Computed values

Compound; Symmetry; Method; Computed Eg [eV]
ZrNbCAs; P3m1; DFT-HSE06; 0.00